Simulation summary

Q: What does PET-OMat-S (machine-learned potential) give for orthorhombic MoWN2 (space group Amm2)?
A: The volume of the conventional unit cell is 164.2 Å³ and the number of formula units Z is 4.